Ba₂SrCu₂HgO₆ (P4/mmm)
functional: r²SCAN+U
calculated VBM–CBM gap: 0.8 eV

Sc2Zr17Cu6Ga3Si25S4 (Amm2)
functional: DFT (r2SCAN)
theoretical density: 5.35 g/cm3
energy relative to competing phases: 25 meV/atom
energy of cohesion: 5.48 eV per atom
density of states at the Fermi energy: 0.28 per eV per atom

Sr₂InTaO₆ (C2/m), Ta antisite on the In site (Ta_In)
functional: r²SCAN with HSE06 band edges
trap level Et − Ev (+2/+1): 4.88 eV
trap depth Ec − Et (+2/+1): 0.84 eV
trap level Et − Ev (+1/0): 5.08 eV
trap depth Ec − Et (+1/0): 0.65 eV
trap level Et − Ev (0/-1): 5.13 eV
trap depth Ec − Et (0/-1): 0.59 eV

CaMg₁₅Si₈ (Pm)
functional: DFT (r2SCAN)
modulus of elasticity in shear: 31 GPa
Young's modulus E: 80 GPa

(110) TiTaNbIr surface (F4̄3m), 13.4 Å thick film
functional: hybrid DFT (HSE06)
remark: doubtful: it includes the strain energy of another functional's geometry
surface energy: 2.5 J/m²

MgPd5S (P4/mmm)
functional: DFT (r2SCAN)
interband part of Im ε(ω) at a photon energy of 0.5 eV: 19
interband part of Im ε(ω) at a photon energy of 0.75 eV: 31
interband part of Im ε(ω) at a photon energy of 1 eV: 37
interband part of Im ε(ω) at a photon energy of 1.25 eV: 57
interband part of Im ε(ω) at a photon energy of 1.5 eV: 48
interband part of Im ε(ω) at a photon energy of 2 eV: 20

Sc2Hf2GeSe8 (C2/m)
functional: DFT (r2SCAN)
average surface energy of the equilibrium crystal shape: 0.22 J/m²
largest {hkl} Wulff area fraction: 67 %
flatness of the equilibrium crystal habit: 4.39
elongation of the Wulff polyhedron: 1.02
sphericity of the equilibrium crystal shape: 0.64
formation energy of a 5 nm nanoparticle: -1.409 eV per atom

C₁₂H₈N₄O (Fdd2)
functional: r²SCAN+rVV10
EFG tensor eigenvalue Vzz for O: 19.6 ×10²¹ V/m²
O-site field-gradient asymmetry parameter: 0.43
magnitude of CQ(O): 12.2 MHz
highest O NQR frequency: 3.53 MHz

Ba₂Rh₃O₉ (I23)
functional: DFT (r2SCAN)
avg. Bader charge (Ba): 1.65 e
avg. Bader charge (Rh): 1.74 e
avg. Bader charge (O): -0.95 e

(100) Ta₃W₅Mo₄ surface (C2/m)
functional: DFT (r2SCAN)
surface energy: 3.5 J/m²

SrSeO₃ (Pnma)
functional: hybrid DFT (HSE06)
calculated min. direct gap: 5.41 eV
calculated Eg^SOC: 5.31 eV

LaNpO5 (C2/c)
functional: r²SCAN shifted to the HSE06 gap
refractive index nc at 589 nm: 2.10
refractive index at 589 nm normal to the bc plane: 2.15
nb(589 nm): 2.24